DFT results

C26H30N2NiO4P2S4 [P-1] | r²SCAN+rVV10 | N 2p electron count per atom (filled states) 3.5 | band center ε_2p − E_VBM of occupied N states -5.48 eV | H 1s electron count per atom (filled states) 0.7 | band center ε_1s − E_VBM of occupied H states -6.46 eV | Ni 3d electron count per atom (filled states) 8.4 | band center ε_3d − E_VBM of occupied Ni states -1.94 eV
orthorhombic MoMn₂B₄ [Immm] | r2SCAN | density 6.92 g/cm3 | cohesive energy per atom 5.71 eV per atom | DOS at E_F 0.316 per eV per atom
NiAs-type BaO [P63/mmc], -2.4% biaxial strain in the (11-20) plane, other dimensions held | GW (G0W0@PBEsol) | calculated energy gap 3.70 eV; vs experiment: unstrained BaO (rocksalt, Fm-3m): band gap = 4.0 eV
orthorhombic TiCl₂F [Immm] | r²SCAN+U+rVV10 | energy per unit area required to peel a layer from the bulk 12.6 meV Å⁻² | E_exfol/atom 43 meV atom⁻¹ | monolayer ionization energy 6.79 eV | electron affinity (EA) of a single layer 5.04 eV
orthorhombic TeO₃ (tellurium trioxide) [Pnma] | r²SCAN+rVV10 | density 6.26 g/cm3 | decomposition energy (negative if stable) 20 meV atom⁻¹ | cohesive energy per atom 3.76 eV per atom; vs experiment: TeO3 (α): density = 5.08 g/cm³
Sr2Ir3Al9 [Cmcm] | r2SCAN | reflectance trough wavelength 610 nm | dip reflectance 40 %
γ-MoC [P-6m2], (0001) surface, ending in half a plane of C over Mo | r2SCAN | surface formation energy 4.24 J/m2
P63/mmc Mg(0001) on Fm-3m BaTe(100) | r²SCAN+rVV10 | shortest interfacial contact distance 3.01 angstrom | interface dipole potential 0.868 eV
trigonal ScAgSe₂ [P3̄m1], (101̄0)-plane biaxial strain: +1.5% | PBEsol | average volume per atom 21.1 Å³/atom
trigonal AgIrS₂ [P3̄m1] | GAM (remark: doubtful) | direction-averaged hole mass m_h (harmonic mean) 0.514 m0
alpha-cobalt(II) orthosilicate | HSE06 | calculated lowest direct bandgap 4.14 eV
IrCuAl6 [P4/mmm] | MACE-MPA-0 (machine-learned potential) | average volume per atom 14.5 Å³/atom